Crystal & Symmetry & Method & Result \\
\hline
CoAl2 & #123 & SevenNet-l3i5 (machine-learned potential) & volume of the unit cell 44.63 Å³; number of atoms in the cell 3; volume per atom 14.88 Å³ \\
In3GaTe3S & #1 & DFT-PBEsol & cell volume (8 atoms) 209.1 Å³ \\